Calculated properties

| formula | space group | system | functional | remark | result |
|---|---|---|---|---|---|
| NiZr3O | Cmcm | - | r2SCAN meta-GGA | - | maximum phonon frequency 419 1/cm; mean phonon frequency 205 1/cm; Debye characteristic temperature from the first moment of the phonon spectrum 393 K; width of the widest forbidden frequency range between phonon bands 133 1/cm; zero-point energy (ZPE) 38.1 meV per atom; specific isochoric heat capacity c_v at T = 298 K 0.326 J/g·K |
| Li2Mg[B6O7(OH)6]2·2H2O | P-1 | - | r²SCAN+rVV10 | - | m*_DOS,h 16 m_e; effective density of states for holes at T = 300 K 1.7e+21 cm⁻³; splitting of the top two valence bands 0.00 eV |
| ThNi2(10-10)/Sr2Nb2O7(010) Schottky contact | - | - | r²SCAN+rVV10 with HSE06 band edges | this method failed a lab check: a barrier's change between two metals on one substrate | n-type barrier height -0.12 eV; p-type barrier height 4.18 eV |
| Ni4RhSc5 | P4/mmm | - | r2SCAN meta-GGA | - | formation enthalpy -0.60 eV per atom |
| MgTiZn2 | P4/mmm | (001) surface, ending in half a plane of MgTi over 2 Zn | r2SCAN meta-GGA | - | μ_loc (topmost Ti atoms) 0.88 μ_B |
| Al6CuAg | Fm-3m | neutral aluminum on the copper site, 32-atom cell | HSE06 hybrid DFT | - | D(E) averaged from about 0.4 eV below to about 0.4 eV above E_F 0.344 states/eV per atom |
| Zn4AuCu5 | P4/mmm | - | r2SCAN meta-GGA | - | mean Bader atomic volume of copper 12.3 Å3; mean Bader atomic volume of gold 18.3 Å3; mean Bader atomic volume of zinc 12.2 Å3 |
| BiSn | C2/m | - | r²SCAN+rVV10 | - | L* (CIELAB colour) 94; a* value 0.00; b* 1; CIELAB chroma C* 1 |